{"formula": "CuAl", "sg": "Pm-3m, No. 221", "xc": "AM05", "unit cell volume (2 atoms) [Å³]": 25.84}
{"formula": "Ta5NbC6", "sg": "Pmmm", "xc": "GGA-PBEsol", "volume of the unit cell (Z = 1) [Å³]": 131.7}
{"formula": "Rb3YCl6", "sg": "R-3", "xc": "SevenNet-0 (machine-learned potential)", "unit-cell volume (hexagonal axes, Z = 3) [Å³]": 1093}
{"formula": "LaO3", "sg": "Cmcm, No. 63", "xc": "r²SCAN", "unit cell volume [Å³]": 214.8, "number of formula units Z": 4}
{"formula": "InAl3AsBi3", "sg": "Cm, No. 8", "xc": "GGA-PBEsol", "unit cell volume (Z = 2) [Å³]": 491.6}
{"formula": "ScCuBaS3", "sg": "Cmcm, No. 63", "xc": "r²SCAN", "volume of the unit cell (Z = 4) [Å³]": 513.4}
{"formula": "CrAgSi2O6", "sg": "C2/c, No. 15", "xc": "PBE+U", "volume of the conventional unit cell (Z = 4) [Å³]": 454.4}
{"formula": "Cu2Mg2Sr", "sg": "Fmmm, No. 69", "xc": "GGA-PBEsol", "unit cell volume [Å³]": 430.5, "number of formula units Z": 4, "volume per atom [Å³]": 21.52}